First-principles data

At the r2SCAN level, Sc$_3$Cu$_2$Zn$_3$ in P$\bar{6}$2m shows an energy above hull of 67 meV/atom, a cohesive energy of 3.32 eV/atom, a states at Fermi level of 0.70 per eV per atom, an unenhanced Sommerfeld coefficient of 13.20 mJ/(mol K²) and a density of 5.54 g/cm³.
According to r2SCAN, La$_2$Mg$_4$IrPt in Amm2 has an energy above hull of 1 meV/atom, a cohesive energy of 4.06 eV/atom, a states at Fermi level of 0.58 per eV per atom, an unenhanced Sommerfeld coefficient of 10.96 mJ/(mol K²), a density of 6.82 g/cm³ and a formation energy with spin-orbit coupling of -0.610 eV/atom.